First-principles data

r2SCAN gives a (010)-oriented InIr2LaN surface (Cmcm) a work function φ of 4.03 eV. r2SCAN+D4 predicts that a (11-21)-oriented CdI2-type GeTe2 surface has a work function φ of 4.91 eV. r2SCAN predicts that a (110)-oriented MnB4 surface (Immm) (top layer 2 B, then Mn) has a work function φ of 4.94 eV. r2SCAN gives a (001)-oriented α-Ta5Si3 surface (top layer Si, then 2 Ta) a work function φ of 4.78 eV. r2SCAN gives a (110)-oriented Rh2P surface (Fm-3m) a work function φ of 4.80 eV. r2SCAN predicts that a (013)-oriented Ir2Ti surface (Immm) has a work function φ of 4.89 eV. r2SCAN gives the (101) surface of CaRh3Si2 (Imma) a work function φ of 4.39 eV. PBEsol gives a (100)-oriented W4CaC4 surface (I4/m) a work function φ of 3.43 eV. r2SCAN gives a (110)-oriented PdRh5 surface (P4/mmm) (film 3.8 angstroms in thickness) a work function φ of 5.14 eV. r2SCAN predicts that a (001)-oriented Al5Ir6Mn surface (Cmmm) (top layer 3 Ir, then 3 Al) has a work function φ of 4.65 eV. r2SCAN gives the (011) surface of WMo3 (Immm) (ending in Mo over W) a work function φ of 3.82 eV. r2SCAN gives the (001) surface of IrF4 (Fdd2) (ending in 2 F over IrF2) a work function φ of 8.58 eV. r2SCAN predicts that a (20-21)-oriented CoCe2Si3 surface (P6/mmm) (top layer CoSi3, then 4 Ce) has a work function φ of 3.45 eV. r2SCAN gives the (103) surface of Sc2Mg2Ag (I4/mmm) (ending in half a plane of Ag over Sc) a work function φ of 3.73 eV. HISS gives a (010)-oriented Pd5V surface (Cmmm) (film 5.7 angstroms in thickness) a work function φ of 5.00 eV. HSE06 predicts that a (010)-oriented Rh3Ir7 surface (C2/m) (film 7.6 angstroms in thickness) has a work function φ of 5.61 eV. r2SCAN gives a (10-10)-oriented ZnAu4LaMg2 surface (R-3m) (film 3.9 angstroms in thickness) a work function φ of 3.12 eV. r2SCAN predicts that a (10-10)-oriented Ga3IrSc3Ge2 surface (P-62m) (top layer Sc, then Ge) has a work function φ of 3.60 eV. r2SCAN predicts that a (100)-oriented Al5Co2Hf surface (I4/mmm) (film 7.9 angstroms in thickness) has a work function φ of 4.51 eV. r2SCAN gives a (20-1)-oriented CaSr2Ge2N2 surface (P2_1/m) a work function φ of 2.87 eV. r2SCAN gives a (001)-oriented Sc3As2 surface (Pnma) (top layer half a plane of As, then Sc, Sc, As, Sc, Sc, As, Sc, Sc, 2 As, Sc and Sc) a work function φ of 3.68 eV. PBEsol predicts that a (010)-oriented Mn2La2CGe2 surface (C2/m) (film 10.2 angstroms in thickness) (remark: doubtful) has a work function φ of 3.61 eV. r2SCAN predicts that a (001)-oriented Yb2Ge surface (Pnma) (top layer Yb, then Ge) has a work function φ of 3.24 eV. r2SCAN predicts that a (001)-oriented Zr3Hf2ScN6 surface (C2/m) (top layer half a plane of ScHf2, then 3 N) has a work function φ of 3.62 eV. r2SCAN predicts that a (010)-oriented Rh5La2B4 surface (Fmmm) (top layer La2Rh, then 2 B) has a work function φ of 3.45 eV. Experiment gives Sn (I41/amd) a work function of 4.35 eV. r2SCAN gives the (001) surface of beta-Sn (I41/amd) a work function φ of 4.18 eV. PBEsol predicts that a (100)-oriented Ga4ZnNi surface (P4/mmm) (NM calculation) has a work function φ of 4.27 eV. r2SCAN predicts that a (113)-oriented CuNi5Nb2 surface (P4/mmm) (NM calculation) has a work function φ of 4.57 eV. r2SCAN predicts that a (001)-oriented Al2Ir2NiFeZr2 surface (P-4m2) (top layer half a plane of NiIr, then ZrAl) has a work function φ of 4.20 eV. r2SCAN predicts that a (10-16)-oriented Co2Fe7 surface (P-3m1) has a work function φ of 4.15 eV. r2SCAN gives the (21-30) surface of Co2NbAl (P63/mmc) a work function φ of 4.47 eV. r2SCAN predicts that a (01-12)-oriented Ir3Ca2O8 surface (R-3m) (top layer O, then O and Ca) has a work function φ of 5.02 eV.